Calculated properties

compound & space group & system & theory & remark & result & expt. \\
\hline
Nb2C & Pnma & Sc substituting for Nb (site 2 of 2), 1 in 16 & DFT-PBEsol & - & substitution energy 0.6 eV & - \\
amorphous zirconium-silicon-oxygen (16.7 at.% Zr, 16.7 at.% Si and 66.7 at.% O) & - & tungsten-on-zirconium substitution (W$_\text{Zr}$), site-averaged, E$_{F}$ at the VBM, relative to bcc W and ω-Zr & DFT (r2SCAN) & the same calculation in HSE06 failed its lab check; a learned potential made the glass & formation energy (charge +2) 1.14 eV; formation energy (charge +1) 3.22 eV; formation energy (charge 0) 6.22 eV; formation energy (charge -1) 9.99 eV & - \\
Ti$_{8}$CN$_{7}$ & #225 & - & DFT (r2SCAN) & - & field gradient Vzz (C) 0.00 ×10²¹ V/m² & - \\
Sb$_{2}$SiTe$_{4}$ & #166 & p-type transport & HSE06 + SOC & - & Seebeck coefficient at 600 K (doping 1e+19 per cm³) 290 μV/K; Seebeck coefficient at 600 K (doping 1e+20 per cm³) 199 μV/K & - \\
TaSi$_{2}$/Si(001) interface, with segregated Er & - & - & r²SCAN with HSE06 band edges & this method failed its lab check; 4f levels left out & electron barrier 0.47 eV; hole barrier 0.65 eV & - \\
NiPdB (nickel palladium boride) & #11 & - & DFT (r2SCAN) & - & interband ε2 (3 eV) 14; interband ε2 (5 eV) 6.5 & - \\
La$_{11}$V$_{4}$O$_{26}$ (lanthanum vanadium oxide) & #2 & - & DFT (r2SCAN) & - & magnetisation 0.018 T; spin polarisation at Fermi level 100 % & - \\
MgMoN2 & P63/mmc & -3% biaxial strain in the (10-10) plane & rSCAN & - & energy relative to the unstrained cell 35.21 meV/atom; mean in-plane stress, positive in tension -20.50 GPa & - \\
Nb$_{4}$CrSi$_{3}$ (niobium chromium silicide) & #140 & Cu as a dilute alloying solute & DFT (r2SCAN) & - & heat of solution of Cu 0.54 eV; heat of solution of Cu at saturation 0.76 eV; change of volume by one atom of Cu -0.6 Å³; excess of the heat at saturation over that from the element 0.22 eV & - \\
TiP$_{2}$O$_{6}$F$_{2}$ & #164 & - & r²SCAN+rVV10 shifted to the HSE06 gap & - & refractive index at long wavelengths 1.74; electronic permittivity 3.02; refractive index at 589 nm 1.78; birefringence at long wavelengths 0.109; birefringence at 589 nm 0.125; Abbe number 25 & - \\
Bi4Si3O12 & I-43d & - & DFT (r2SCAN) & signs depend on the cell's orientation & ions' part of the Pockels coefficient (r41) -0.08 pm/V & - \\
YBi(PO$_{4}$)$_{2}$ & #119 & zirconium-on-yttrium substitution (Zr$_\text{Y}$) & r²SCAN with HSE06 band edges & - & zero phonon line (hole capture at charge 0) 4.47 eV; relaxation energy (hole capture at charge 0) 1.09 eV; mean phonon energy (hole capture at charge 0) 83 meV; lower bound on the Huang Rhys factor (hole capture at charge 0) 13.2; classical barrier to nonradiative capture (hole capture at charge 0) 2.61 eV; emission peak if radiative (hole capture at charge 0) 3.38 eV & - \\
ordered Hf$_{0.5}$Zr$_{0.5}$O$_{2}$ & #7 & native oxygen interstitial adjacent to a silicon-on-hafnium substitution (O$_\text{i}$–Si$_\text{Hf}$), long-range-ordered alloy & hybrid DFT (HSE06) & - & binding energy (positive if they attract) (Si_Hf(0) + O_i(0) → Si_Hf–O_i(0)) 0.91 eV; binding energy (positive if they attract) (Si_Hf(0) + O_i(-2) → Si_Hf–O_i(-2)) 0.96 eV & - \\
amorphous W–Mo–N (55 at.% W, 40 at.% Mo and 5 at.% N) & - & - & DFT (r2SCAN) & a learned potential made the glass; some cells are partly ordered & density 14.7 g/cm³ & - \\
Sr$_{2}$CaMoO$_{6}$ (strontium calcium molybdenum oxide) & #59 & (100) face, terminated by 2 O over Sr$_{2}$CaMoO$_{2}$, from the bulk band edges & hybrid DFT (HSE06) & - & surface electron affinity 3.4 eV & - \\
ZrTiAg intermetallic & #107 & - & DFT (r2SCAN) & - & nearest neighbours (Ti–Ag) 2.82 Å; nearest neighbours (Zr–Ti) 2.96 Å & - \\
MnCo$_{5}$Ge$_{3}$ (manganese cobalt germanide) & #193 & - & DFT (r2SCAN) & - & site moments (Mn) 3.39 μB; site moments (Ge) -0.03 μB & - \\
amorphous Si$_{0.53}$B$_{0.23}$Ge$_{0.15}$Zr$_{0.09}$O$_{x}$ & - & - & DFT (r2SCAN) & a learned potential made the glass & static dielectric constant 5.066 & - \\
ordered AlSb$_{0.5}$As$_{0.5}$ & #115 & - & HSEsol, of the electrons alone, at long wavelengths & - & birefringence 0.030; refractive index 3.042 & - \\
BaSn intermetallic & #63 & - & DFT (r2SCAN) & - & reflectance (450 nm) 48 %; reflectance (550 nm) 42 %; reflectance (633 nm) 42 %; reflectance (650 nm) 42 % & - \\
Ba2Nd2Cu2Ti2O11 & P4/mmm & - & r²SCAN+U & 4f levels left out & energy above hull 0.0 meV/atom; density 6.59 g/cm³; net moment without 4f moments 0.00 μB per formula unit & - \\
SrCaSn$_{2}$Se$_{2}$S$_{2}$ & #139 & face: (0 0 1) & DFT (r2SCAN) & - & share of the equilibrium shape on its main form of face 61 %; flatness of the equilibrium shape 1; formation energy of a 5 nm particle -1.323 eV per atom & - \\
MnSiO$_{3}$ & #15 & - & r²SCAN+U & - & formation energy -2.7 eV/atom & MnSiO3 (P-1): formation enthalpy = -1320.9 kJ/mol (298 K) \\
Cmcm ZrSi(010)/P-4m2 InGaP$_{2}$(001) [zincblende (100)] interface & - & - & r²SCAN+rVV10 & this method failed a lab check: work of separation & work of separation 1.13 J/m² & - \\